r2SCAN+rVV10 gives LaYTe3 in Cmcm a formation energy of -1.78 eV per atom.
PBEsol predicts that Li5NBr2 in Immm has a mean electron effective mass of 0.35 electron masses.